Formula & Symmetry & System & Functional & Remark & Result \\
\hline
Ba2CaBi2CuF14 & C2/c & - & r2SCAN+U & - & quadrupole coupling size (Ca) 2.58 MHz; highest NQR line (Ca) 0.546 MHz; field gradient Vzz (Bi) 14.0 ×10²¹ V/m²; field gradient's asymmetry (Bi) 0.57; quadrupole coupling size (Bi) 143 MHz; highest NQR line (Bi) 23.1 MHz \\
P-Cu2MoS4 & - & substitutional Cl impurity at the S site & DD-RSH-CAM & - & transition level above valence band (+1/0) 1.08 eV; transition level below conduction band (+1/0) 1.19 eV \\
TiP2S6 & R3 & - & r2SCAN+rVV10 & - & mean electron effective mass 3.10 m_e \\
IrSbS & Pbca & Ir vacancy & r2SCAN with HSE06 band edges & - & transition level above valence band (0/-1) 0.89 eV; transition level below conduction band (0/-1) 1.20 eV; transition level above valence band (-1/-2) 1.42 eV; transition level below conduction band (-1/-2) 0.67 eV; transition level above valence band (-2/-3) 1.72 eV; transition level below conduction band (-2/-3) 0.36 eV \\
Ti6AlSb & Amm2 & - & r²SCAN & - & electrons per atom (filled shells, Sb 5p) 3.8; band centre from the Fermi level (filled shells, Sb 5p) -4.17 eV \\
Rh2ZnGe & P4/mmm & - & RPA@r2SCAN & - & formation energy -0.5 eV/atom \\
La4CBiSb & Cmcm & - & r2SCAN+rVV10 & - & band centre from the Fermi level (filled shells, Bi 6s) -11.00 eV; electrons per atom (filled shells, Bi 6p) 3.7; band centre from the Fermi level (filled shells, Bi 6p) -2.54 eV; electrons per atom (filled shells, Sb 5s) 1.5; band centre from the Fermi level (filled shells, Sb 5s) -9.37 eV; electrons per atom (filled shells, Sb 5p) 3.8 \\
strontium gallium aluminum selenide Sr2GaAlSe5 & Cmc21 & Al antisite on the Ga site & r2SCAN+rVV10 with HSE06 band edges & - & transition level above valence band (+1/0) 0.13 eV; transition level below conduction band (+1/0) 2.14 eV \\
barium nickel oxide Ba2NiO4 & I4/mmm & at 300 K & r2SCAN+U & - & median free path (heat carriers) 21 nm; median speed (heat carriers) 2.4 km/s; median lifetime (heat carriers) 7.3 ps \\
As2SO6 & P21212 & Cr on As's site & r2SCAN+rVV10 with HSE06 band edges & - & zero phonon line (hole capture at charge -1) 3.50 eV; relaxation energy (hole capture at charge -1) 1.55 eV; mean phonon energy (hole capture at charge -1) 61 meV; classical barrier to nonradiative capture (hole capture at charge -1) 0.62 eV; emission peak if radiative (hole capture at charge -1) 1.95 eV; emission width at 300 K (hole capture at charge -1) 0.79 eV \\
Sr3P2 & Ia-3 & at 300 K & r2SCAN+rVV10 & - & lattice thermal conductivity 2.7 W/(m K); isotopically pure lattice thermal conductivity 3.0 W/(m K); lattice thermal conductivity in 100 nm grains 1.7 W/(m K); lattice thermal diffusivity 2.5 mm²/s; isochoric heat capacity 1.10 MJ/(m³ K); heat capacity weighted anharmonic linewidth percent of frequency 1.3 \\
carlfriesite (CaTe3O8) & - & - & r2SCAN+rVV10 & - & formation energy -1.6 eV/atom \\
Sc3BBi & Cmmm & - & r²SCAN & - & electrons per atom (filled shells, Sc 3d) 1.8; band centre from the Fermi level (filled shells, Sc 3d) -1.90 eV; electrons per atom (filled shells, B 2p) 2.8; band centre from the Fermi level (filled shells, B 2p) -1.82 eV; electrons per atom (filled shells, Bi 6s) 1.7; band centre from the Fermi level (filled shells, Bi 6s) -11.47 eV \\
ordered PbZr0.2Ti0.8O3 & Cmm2 & electrons & r2SCAN + SOC & - & highest power factor over relaxation time (300 K) 11 ×10¹⁰ W/(m K² s); highest power factor over relaxation time (600 K) 17 ×10¹⁰ W/(m K² s); highest power factor over relaxation time (900 K) 21 ×10¹⁰ W/(m K² s) \\
intermetallic Ag3AuZn6 & P21/m & - & r²SCAN & - & states at the Fermi level per eV per atom of its element (Ag 4d) 0.040; states at the Fermi level per eV per atom of its element (Au 5d) 0.062; states at the Fermi level per eV per atom of its element (Zn 3d) 0.005 \\
Tl2PuCl6 & P21/c & - & r2SCAN+U & - & net magnetic moment 0.4 μB/atom \\
YRhTeO6 & P-31c & holes & HSE06 + SOC & The holes are so heavy that they may hop rather than move in bands, which the calculation assumes & Seebeck coefficient at 300 K (doping 1e+18 per cm³) 816 μV/K; Seebeck coefficient at 300 K (doping 1e+19 per cm³) 617 μV/K; Seebeck coefficient at 300 K (doping 1e+20 per cm³) 419 μV/K; Seebeck coefficient at 300 K (doping 1e+21 per cm³) 220 μV/K \\
intermetallic Hf2Bi & C2/m & - & r²SCAN & - & states at Fermi level with spin-orbit coupling 0.38 per eV per atom \\
Th6Si2PTe3 & C2/m & - & r2SCAN+rVV10 & - & interband ε2 (0.5 eV) 42; interband ε2 (0.75 eV) 16; interband ε2 (1 eV) 12; interband ε2 (1.25 eV) 20; interband ε2 (1.5 eV) 12; interband ε2 (2 eV) 6.0 \\
Sb2SiO5 & Cmc21 & - & r2SCAN, without spin-orbit coupling, over all directions & - & mean electron effective mass 0.52 m_e \\
copper cobalt oxide CuCoO2 & P63/mmc & - & r2SCAN+U+rVV10 & - & net magnetic moment 0.0 μB/atom \\
B19 AuCd & Pmma & - & r²SCAN & metallic, and in good metals electrons carry most of the heat & electronic thermal conductivity by Wiedemann Franz at 300 K 99 W/(m K); bulk over shear modulus 5.76; longitudinal sound speed 3.06 km/s; transverse sound speed 1.15 km/s; mean sound speed 1.30 km/s; Debye temperature 146 K; minimum lattice thermal conductivity 0.42 W/(m K) \\
LaSiBO5 & P31 & - & r2SCAN, quasi-harmonic to first order & - & mean linear thermal expansion at 300 K by r2SCAN 3.7 10⁻⁶/K; mean linear thermal expansion from 300 to 1000 K by r2SCAN 5.0 10⁻⁶/K; mean Grüneisen parameter at 300 K by r2SCAN 0.73; thermal pressure coefficient at 300 K by r2SCAN 1.62 MPa/K \\
YSb5O12 & R-3m & - & r²SCAN & - & energy above hull 39 meV/atom; cohesive energy 4.67 eV/atom; density 6.06 g/cm³; formation energy with spin-orbit coupling -1.825 eV/atom \\
Na3Np3GeS8 & R-3m & - & r²SCAN & - & hole mass (in the ab plane) 2.7 m_e; hole mass (along c) 6.0 m_e \\
Y8As4P3S & R-3m & - & r²SCAN & - & interband ε2 (0.5 eV) 0.82; interband ε2 (0.75 eV) 0.25; interband ε2 (1 eV) 0.21; interband ε2 (1.25 eV) 0.75; interband ε2 (1.5 eV) 4.3; interband ε2 (2 eV) 8.9 \\
manganese rhenium iron boride Mn2ReFeB4 & Pm & - & HSE06 & - & net magnetic moment 1.1 μB/atom \\
Zr2Rh/AlGaN2 (000-1) interface & - & - & r2SCAN with HSE06 band edges & this method failed its lab check & electron barrier 2.33 eV; hole barrier 1.85 eV \\
Hf6ON & R-3 & - & Boltzmann equation in r2SCAN & - & share of the lattice thermal conductivity that is tunnelling between modes at 300 K by the Boltzmann equation in r2SCAN 0.00 %; mean width of the phonons, as a share of their frequency, at 300 K by the Boltzmann equation in r2SCAN 0.30 % \\
calcium platinum silicide CaPt3Si2 & C2/m & - & r²SCAN & - & elastic constant (C44) 41.8 GPa; elastic constant (C55) 66.2 GPa; elastic constant (C66) 72.2 GPa; elastic constant (C15) -11.4 GPa; elastic constant (C25) 5.1 GPa; elastic constant (C35) -6.8 GPa \\
strontium palladium arsenide SrPd2As2 & I4/mmm & - & Meep, on r2SCAN & - & wire-grid extinction ratio at 248 nm 24.2 dB; wire-grid transmittance at 248 nm 45 % \\
NaUP3O11 & P21/c & (010) surface, ending in Na (out of NaO) over O (out of NaO), 2 O, O, O, P, PO, O, U, PO, 2 O, O, O, 2 O, PO, U, O, PO, P, O, O, 2 O, NaO, NaO and 2 O & r²SCAN & - & surface energy 0.4 J/m2 \\